{"formula": "MoO2Cl2·H2O", "sg": "Pmn21", "xc": "r2SCAN and r2SCAN+rVV10", "refractive index n_a (E ∥ a)": 1.963, "refractive index for light polarized along the b axis": 1.991, "index of refraction for c-polarized light": 1.699}
{"formula": "CsRbLi4Sb2", "sg": "Pmm2", "case": "neutral Rb vacancy, 32-atom cell", "xc": "GGA-PBEsol", "remark": "doubtful", "total spin moment m_s of the cell [μ_B]": 0.495, "maximum site-projected spin moment [μ_B]": 0.041}
{"formula": "Ni5Sn", "sg": "R32", "case": "spins ferromagnetic", "xc": "r²SCAN", "remark": "doubtful: it includes the strain energy of another functional's geometry", "formation energy [eV atom⁻¹]": 0.0}
{"formula": "half-Heusler RhThSb(100) slab", "case": "outermost layer a half layer of Rh, subsurface ThSb, from the bulk band edges", "xc": "r2SCAN+rVV10", "E_vac − E_VBM [eV]": 4.0}
{"formula": "β-gallia-structured Al2O3(100)–In(101) interface", "xc": "r2SCAN+rVV10 with HSE06 band edges", "electron Schottky barrier [eV]": 2.39}
{"formula": "Rb2PH", "sg": "Pnma", "xc": "r2SCAN+rVV10", "hole mass parallel to the c-axis [m0]": 2.5, "hole mass along the a-axis [m0]": 2.6, "hole effective mass along the b axis [m0]": 32}
{"formula": "Ga2Mg5La", "sg": "Immm", "xc": "r²SCAN", "formation energy [eV atom⁻¹]": -0.3}
{"formula": "ZnY3N", "sg": "Pm-3m", "xc": "r²SCAN", "plasma energy ħω_p [eV]": 1.74, "root mean square (RMS) electron velocity on the Fermi surface [×10⁵ m/s]": 2.43, "λ × ρ_0 [×10⁻¹⁶ Ω m²]": 42.4}
{"formula": "Zr4MgC3", "sg": "R-3m", "xc": "r²SCAN", "root-mean-square Fermi speed ⟨v_F²⟩^(1/2) [10⁵ m/s]": 3.92, "plasma frequency for light polarized along a [eV]": 2.85, "plasma frequency for light polarized along b [eV]": 2.85, "plasma frequency ω_p along c [eV]": 2.16}
{"formula": "WVSr2O6", "sg": "C2/m", "xc": "r2SCAN+U", "absolute value of eQV_zz/h at the vanadium nucleus [MHz]": 7.48, "highest-frequency V NQR line [MHz]": 1.59, "V_zz at the W nucleus [×10²¹ V/m²]": -3.10, "EFG asymmetry (W)": 0.76}
{"formula": "RuMnLi2O6", "sg": "C2", "xc": "r2SCAN+U", "hole mass along the a-axis [m0]": 1.4, "hole effective mass along the b axis [m0]": 2.6}
{"formula": "cesium hexafluoroplatinate(IV) (Cs2PtF6)", "sg": "P-3m1", "case": "valence-band holes", "xc": "HSE06 + SOC", "remark": "The holes are so heavy that they may hop rather than move in bands, which the calculation assumes", "Seebeck coefficient S at T = 600 K and doping concentration 1e+18 cm⁻³ [μV K⁻¹]": 805, "Seebeck coefficient S at T = 600 K and doping concentration 1e+19 cm⁻³ [μV K⁻¹]": 607, "Seebeck coefficient S at T = 600 K and doping concentration 1e+20 cm⁻³ [μV K⁻¹]": 408, "Seebeck coefficient S at T = 600 K and doping concentration 1e+21 cm⁻³ [μV K⁻¹]": 203}
{"formula": "BaAu2SnS4", "sg": "C2221", "xc": "r2SCAN and r2SCAN+rVV10", "refractive index n_a (E ∥ a)": 2.816, "refractive index for light polarized along the b axis": 2.412, "index of refraction for c-polarized light": 2.613}
{"formula": "Zn4Hf", "sg": "Imma", "xc": "r²SCAN", "optical dielectric constant (real part, 633 nm)": -3.6, "dielectric loss factor ε″ at 633 nm wavelength": 22}
{"formula": "cubic BiAuCa", "xc": "r2SCAN+rVV10", "elastic shear modulus [GPa]": 28.9, "Young's modulus of elasticity [GPa]": 74.9, "Poisson's coefficient ν": 0.30, "mass density [g/cm3]": 9.15, "bulk modulus (K) [GPa]": 61.1, "universal anisotropy index A^U": 0.05}
{"formula": "double perovskite TiNiLa2O6", "case": "T = 600 K", "xc": "r2SCAN+U", "κ_L along a in a single 100 nm grain [W/mK]": 1.9, "lattice contribution to the thermal conductivity along b within one grain of size 100 nm [W/mK]": 1.7, "lattice thermal conductivity κ_L of an individual 100 nm crystallite along the c axis [W/mK]": 1.9}
{"formula": "V6P2N", "sg": "C2/m", "xc": "r²SCAN", "hyperbolic bandwidth [eV]": 0.00, "interband ε_2 averaged over 800–2500 nm": 47}
{"formula": "Be2CaP2", "sg": "P-3m1", "xc": "r2SCAN + SOC", "remark": "The undoped crystal's own electrons and holes change the coefficient by 10 μV/K or more up to 10¹⁸ per cm³ at 900 K, and the second set's often at heavier doping and lower temperature too. Those values hang on the gap, and on giving electrons and holes the same relaxation time. r2SCAN usually makes a gap too narrow. HSE06 gives these bands a gap of 1.36 eV", "undoped electrical conductivity over relaxation time at 600 K [×10¹⁸ per Ω m s]": 0.00089, "undoped electrical conductivity over relaxation time at 900 K [×10¹⁸ per Ω m s]": 0.039}
{"formula": "USc2Na3Te6", "sg": "C2/m", "xc": "r2SCAN+rVV10 shifted to the HSE06 gap", "calculated absorption edge offset above E_g [eV]": 0.05, "threshold energy for direct absorption of 10 per micrometer [eV]": 1.42, "coefficient of direct absorption for 589 nm light [per μm]": 2.7, "η_max of an ideal 0.5 μm thick solar cell (direct transitions only) [%]": 27.8}
{"formula": "Ta2Tm2C3", "sg": "C2/m", "xc": "r²SCAN", "mass density [g/cm3]": 11.69, "E_hull (compound itself excluded from the hull) [meV atom⁻¹]": -4, "N(E_F) [per eV per atom]": 0.41}
{"formula": "Be2MgS3", "sg": "Cc", "case": "sulfur vacancy, crystallographic site 4a located at 0.36, 0.23, 0.63", "xc": "r2SCAN with HSE06 band edges", "remark": "further charges may be stable", "zero-phonon line (ZPL) for hole capture at q = +1 [eV]": 2.20, "lattice reorganization energy λ (h⁺ capture, initial q = +1) [eV]": 1.02, "avg. phonon energy (h⁺ capture at q = +1) [meV]": 41, "lower limit on the Huang–Rhys factor for hole capture by a center of charge +1": 24.7, "classical activation energy for non-radiative capture of a hole by the defect with charge +1 [eV]": 0.34, "emission peak energy for radiative hole capture in charge state +1 [eV]": 1.18}
{"formula": "MgCd3Zn2Te6", "sg": "P3m1", "xc": "HSE", "volume per atom [Å3/atom]": 33}
{"formula": "potassium nickel trichloride (KNiCl3)", "sg": "P63cm", "xc": "r2SCAN+U", "maximum sphere-projected spin moment [μ_B]": 1.67, "average spin splitting within 1 eV below the valence band maximum [eV]": 0.003, "average spin splitting in the lowest 1 eV of unoccupied states [eV]": 0.002, "ΔE (lowest non-altermagnetic order minus lowest altermagnetic order) [meV per magnetic atom]": 0.2}
{"formula": "Cr3N2", "sg": "R-3m", "xc": "PET-OMat-S (machine-learned potential)", "volume per atom [Å3/atom]": 9}